| Crystal | Functional | Remark | Formation energy [eV/atom] |
|---|---|---|---|
| amorphous Mg0.48Si0.36Sr0.16O0.99N0.25 | r²SCAN | a learned potential made the glass | -2.584 |
| amorphous Si0.79Y0.21O1.65N0.16 | r²SCAN | a learned potential made the glass | -2.890 |